r²SCAN run on DyAl2Si in #63 (remark: 4f moments left out) finished: magnetic moment = 0.0 Bohr magnetons per atom
GGA-PBEsol run on Ce2CuRuSi2 in #115, -0.75% biaxial strain in the (001) plane finished: magnetic moment = 0.2 Bohr magnetons per atom